Simulation summary

[r2SCAN+rVV10] monoclinic NpTb2Cs2Se6 (C2/m) (remark: 4f levels left out): energy above hull = 1 meV/atom, density = 5.64 g/cm³, net moment without 4f moments = 0.00 μB per formula unit
[r2SCAN] orthorhombic BiCu2O6As (Pnma), at 300 K: cubic forces at classical thermal displacements percent of harmonic = 17, four phonon percent of heat carrying phonons scattering = 16, tunnelling percent of conductivity = 14
[rev-vdW-DF2] trigonal MoTeSe (P31c): net magnetic moment = 0.00 μB/atom
[PBEsol] hexagonal PdCaO3 (P63/mmc), at 4 GPa: hole mass (harmonic mean over directions) = 1.901 m_e
[PBEsol] BaMgTeSe (Pm): bulk modulus = 42 GPa
[r2SCAN] monoclinic CoY4Se3 (P2/c): electrons per atom (filled shells, Y 4d) = 2.0, band centre from the valence band top (filled shells, Y 4d) = -2.54 eV, electrons per atom (filled shells, Co 3d) = 7.9, band centre from the valence band top (filled shells, Co 3d) = -1.45 eV, electrons per atom (filled shells, Se 4p) = 4.7, band centre from the valence band top (filled shells, Se 4p) = -4.14 eV
[r2SCAN+rVV10 with HSE06 band edges] WSeTe on BiI3 (remark: unreliable, as it has next to no gap): electron barrier from the lower sheet into the upper = 1.46 eV
[r2SCAN with spin–orbit coupling] monoclinic TlNaK2Cl6 (P21/c): valence spin splitting = 0.00 meV, valence spin splitting coefficient α = 0.00 eV Å, conduction spin splitting = 0.00 meV, conduction spin splitting coefficient α = 0.00 eV Å